DFT results

[r2SCAN + spin-orbit coupling] boron thiophosphate [I222], valence-band holes: peak τ-scaled power factor σS²/τ at 300 K = 14 ×10¹⁰ W/(m K² s), peak τ-scaled power factor σS²/τ at 600 K = 29 ×10¹⁰ W/(m K² s), peak τ-scaled power factor σS²/τ at 900 K = 40 ×10¹⁰ W/(m K² s)
[r²SCAN] Fr3Ca2H7 [I4/mmm]: hull distance = 5 meV per atom, density = 4.65 g/cc, formation energy E_f calculated with spin–orbit coupling (SOC) = -0.436 eV atom⁻¹
[r2SCAN + spin-orbit coupling] Ca3MgO4 [Pmmm], free carriers (electrons): 900 K Seebeck coefficient when doped to 1e+18 carriers per cubic centimeter = -652 uV/K, 900 K Seebeck coefficient when doped to 1e+19 carriers per cubic centimeter = -455 uV/K, 900 K Seebeck coefficient when doped to 1e+20 carriers per cubic centimeter = -266 uV/K, 900 K Seebeck coefficient when doped to 1e+21 carriers per cubic centimeter = -117 uV/K
[r2SCAN+DMFT at 600 K with a fixed double counting, paramagnetic] CoNi3 [R-3m]: DMFT spectral gap in the paramagnetic state = 0.0 eV, max. local √⟨m_z²⟩ (DMFT) = 1.59 μ_B, largest persistent on-site moment along one axis in the paramagnetic DMFT solution = 0.76 μ_B
[r²SCAN] LiEuF3 [Pm-3m]: europium site moment = 6.86 μ_B
[r²SCAN] La3Rh2PdSn3 [P-62m]: R(450 nm) = 49 %, R(550 nm) = 50 %, R(633 nm) = 54 %, R(650 nm) = 54 %
[r²SCAN] Ca2AgAu3Ge4 [P-4m2]: average Ca Bader charge = 1.46 e, average Ag Bader charge = -0.22 e, average Au Bader charge = -0.95 e, average Ge Bader charge = 0.04 e
[r²SCAN] K3Cd2OsO6 [C2/m]: nearest-neighbour Os–O distance = 1.99 Å, nearest-neighbour Cd–O distance = 2.35 Å, nearest-neighbour K–O distance = 2.62 Å
[r²SCAN] Ti4Ru5Ge [P4/mmm]: single-crystal elastic constant C11 = 444 GPa, single-crystal elastic constant C12 = 128 GPa, single-crystal elastic constant C13 = 126 GPa, single-crystal elastic constant C33 = 456 GPa, single-crystal elastic constant C44 = 87.9 GPa, single-crystal elastic constant C66 = 102 GPa
[r²SCAN] InGa2F9 [P-3c1]: magnetic moment = 0.00 Bohr magnetons per atom
[HSE] monoclinic gallium oxide, Hf–Ca complex (Hf_Ga–Ca_Ga): defect magnetic moment μ in the q = +1 state = 1 μ_B, defect magnetic moment μ in the q = 0 state = 0 μ_B
[GGA-PBEsol] ordered Rb0.5Na0.5Mg0.25Zn0.75As [Fmm2], at a pressure of 4.5 GPa: lowest optical phonon frequency at Γ (imaginary shown as negative) = 75.87 cm⁻¹
[r²SCAN] LaIr3AuB [P6/mmm]: modulus of elasticity in shear = 74.5 GPa, modulus of elasticity in tension = 199 GPa, Poisson's ratio ν = 0.33, density = 15.5 g/cc, hydrostatic bulk modulus = 201 GPa, universal elastic anisotropy index = 0.13
[r²SCAN] CaPdScO4 [C2/c]: hull distance = 91 meV per atom, E_coh = 5.54 eV atom⁻¹, density = 4.80 g/cc
[HSE] CeIBr [P6_3/mmc]: calculated bandgap = 0.00 eV
[r²SCAN] Y3RhAg [C2/m]: ρλ along the worst axis = 28.3 ×10⁻¹⁶ Ω m²
[HSE] gallium nitride, Sc–Sc complex (Sc_Ga–Sc_Ga) (remark: shallow levels aren't counted): only stable charge state = 0 e
[r²SCAN] Ca4Sn5Ge2 [P2/m]: Ge 4p PDOS per atom integrated over occupied states = 3.3, centroid of the occupied Ge 4p PDOS (EF = 0) = -2.95 eV
[r2SCAN+rVV10] film of Ta (110) on BeO (11-20): shortest nearest-neighbour distance across the interface = 2.21 Å, dipole potential step across the interface = 1.49 eV
[r²SCAN] TiNi5 [Cmmm]: lowest optical phonon frequency at Γ (imaginary shown as negative) = 184.6 cm⁻¹
[r2SCAN+rVV10 with HSE06 band edges] NbAs2 (20-1) on a Li2CN2 (100) substrate (remark: this method failed a lab check: a barrier's change between two metals on one substrate): electron barrier height = 2.76 eV, hole barrier height = 2.15 eV
[B3LYP] BaSr2Cd3O6 [C2]: calculated Eg^dir = 3.198 eV
[r²SCAN] Tc2O3Br4 [C2/m]: magnetic transition temperature (MFA) = 644 K, magnon bandwidth = 216 meV
[r2SCAN+rVV10] C12H6F6N2O [C2/c]: nearest-neighbour C–H distance = 1.08 Å, nearest-neighbour C–N distance = 1.32 Å, nearest-neighbour C–F distance = 1.34 Å, nearest-neighbour C–O distance = 1.37 Å